GGA-PBEsol run on VMo₃ (space group Fm3̄m) finished: softest optical mode frequency at q = 0 (negative if unstable) = 225.1 cm⁻¹, mean coefficient of linear thermal expansion at T = 300 K = 5.091 10⁻⁶/K, Gruneisen gamma at 300 K = 1.538, isobaric heat capacity at 300 K = 93.20 J/(mol K), entropy (298.15 K) = 105.80 J/(mol K)
PBEsol+DMFT run on VRu2Si (space group Fm-3m) (remark: not the ground state) finished: γel = 15.024 mJ/(mol K²)
r²SCAN+rVV10 run on InSbSe (space group Cm) finished: lattice vibrational entropy at 50 K = 24.9 J/(mol K), lattice vibrational entropy at 100 K = 57.0 J/(mol K), lattice vibrational entropy at 200 K = 101.4 J/(mol K), lattice vibrational entropy at 298 K = 129.9 J/(mol K), lattice vibrational entropy at 600 K = 181.2 J/(mol K), lattice vibrational entropy at 1000 K = 219.0 J/(mol K)
r²SCAN+rVV10 run on amorphous In61Zn30Sn9 oxide (remark: a learned potential made the glass) finished: vibrational contribution to the entropy at 300 K = 2.72 k_B per atom, phonon zero-point energy = 59.7 meV/atom
r²SCAN, quasi-harmonic to first order, at constant pressure, with the electrons' part, if any run on zinc-blende GeC finished: heat capacity at constant pressure at 300 K (r2SCAN) = 32.8 J/(mol K)
r²SCAN run on AlB2N2P (space group I-4m2) finished: softest optical mode frequency at q = 0 (negative if unstable) = 284.2 cm⁻¹, mean coefficient of linear thermal expansion at T = 300 K = 4.633 10⁻⁶/K, linear thermal expansion coefficient perpendicular to the c axis at 300 K = 6.140 10⁻⁶/K, c-axis coefficient of thermal expansion (CTE) at 300 K = 1.619 10⁻⁶/K, Gruneisen gamma at 300 K = 1.220, isobaric heat capacity at 300 K = 85.26 J/(mol K)
r²SCAN+rVV10 run on SrSn₅Te₇ (space group Cmcm) finished: energy above the convex hull = 28 meV/atom, cohesive energy per atom = 3.34 eV per atom, electronic DOS g(EF) = 0.48 per eV per atom, Sommerfeld parameter γ from the bare DOS at EF = 14.6 mJ/(mol K²), ρ_calc = 6.19 g cm⁻³, heat of formation with spin-orbit effects included = -0.502 eV per atom
r²SCAN run on La12Fe2In3 (space group I4/mmm) finished: energy above the convex hull = 67 meV/atom, cohesive energy per atom = 3.96 eV per atom, electronic DOS g(EF) = 0.90 per eV per atom, Sommerfeld parameter γ from the bare DOS at EF = 36.0 mJ/(mol K²), ρ_calc = 6.42 g cm⁻³
PBEsol+DMFT run on TiWAl (space group I4mm) finished: γel = 8.934 mJ/(mol K²)
r²SCAN+rVV10 run on Ba₂SeS (space group R3̄m) finished: lattice vibrational entropy at 50 K = 25.6 J/(mol K), lattice vibrational entropy at 100 K = 70.0 J/(mol K), lattice vibrational entropy at 200 K = 130.4 J/(mol K), lattice vibrational entropy at 298 K = 168.4 J/(mol K), lattice vibrational entropy at 600 K = 237.2 J/(mol K), lattice vibrational entropy at 1000 K = 288.0 J/(mol K)
r²SCAN run on Pt₆Cu₅ (space group P1̄) finished: energy above the convex hull = 53 meV/atom, cohesive energy per atom = 4.99 eV per atom, electronic DOS g(EF) = 0.73 per eV per atom, Sommerfeld parameter γ from the bare DOS at EF = 18.9 mJ/(mol K²), ρ_calc = 16.35 g cm⁻³, heat of formation with spin-orbit effects included = -0.115 eV per atom
r²SCAN run on tau-Ti₃Ni₂₀B₆ finished: energy above the convex hull = 0.0 meV/atom, cohesive energy per atom = 5.40 eV per atom, electronic DOS g(EF) = 0.72 per eV per atom, Sommerfeld parameter γ from the bare DOS at EF = 49.0 mJ/(mol K²), ρ_calc = 8.09 g cm⁻³